Computed values

According to HSE06, interstitial F in zinc-blende SiGe (space group F-43m) (an ordered alloy) (remark: F_i can rearrange into a lower defect; shallow levels aren't counted) has a lowest stable charge of -1 e.

At the EAM (force field) level, Ti2Co2Cu (space group #71) shows a volume of 14.4 Å³ per atom.

According to r2SCAN, ScNbCr4 (space group F-43m) has a quadrupole coupling size (Nb) of 19.5 MHz, a highest NQR line (Nb) of 3.20 MHz, a field gradient Vzz (Cr) of -1.58 ×10²¹ V/m², a field gradient's asymmetry (Cr) of 0.78, a quadrupole coupling size (Cr) of 5.73 MHz and a highest NQR line (Cr) of 3.14 MHz.

According to r2SCAN+rVV10 with HSE06 band edges, the point defect F_{Se} in Cu2CdGeTeSe3 (space group #8) (2a site at x = 0.89, y = 0, z = 0.75, growth conditions giving the lowest defect formation energy) has a formation energy with Fermi level at valence band top (charge +1) of 1.05 eV and a formation energy with Fermi level at valence band top (charge -1) of 1.93 eV.

At the HSE06 + SOC level, hole carriers in YBiO3 (space group #62) shows a Seebeck coefficient at 600 K (doping 1e+18 per cm³) of 646 μV/K, a Seebeck coefficient at 600 K (doping 1e+19 per cm³) of 448 μV/K, a Seebeck coefficient at 600 K (doping 1e+20 per cm³) of 255 μV/K and a Seebeck coefficient at 600 K (doping 1e+21 per cm³) of 102 μV/K.

At the r2SCAN+rVV10 with HSE06 band edges level, Zr3AlN(010) on a Sr2Nb2O7(010) substrate (remark: this method failed a lab check: a barrier's change between two metals on one substrate) shows an electron barrier of -0.08 eV and a hole barrier of 4.13 eV.

According to r2SCAN, Gd2Te4O11 (space group C2/c) has a field gradient Vzz (Gd) of -7.06 ×10²¹ V/m², a field gradient's asymmetry (Gd) of 0.97, a quadrupole coupling size (Gd) of 217 MHz and a highest NQR line (Gd) of 124 MHz.

At the r2SCAN level, the PdPt3Cu2 (10-11) surface (space group #164) (half a layer of Pt termination above PdCu2) shows a moment within spheres of topmost atoms (Pd) of 0.12 μB.